Computed values

- tetragonal YRh₂GeSi [I4mm, tetragonal], (101) surface, terminated by half a layer of Y over Rh: r2SCAN mean surface energy 1.94 J/m², mean tensile surface stress averaged over directions 0.5 N/m
- SmAuSn [P63mc], (10-12) surface, ending in half a plane of Au over Sn: r2SCAN mean surface energy 1.08 J/m², mean tensile surface stress averaged over directions 0.8 N/m